[HSE06+D3(BJ)] P4Se2S3 (C2/c), on the lattice of As4Se2S3 (remark: doubtful): 589 nm extinction coefficient = 0.335
[M08-SO] Pb3CdSe4 (Amm2, orthorhombic), at 3 GPa (remark: doubtful): 589 nm extinction coefficient = 0.000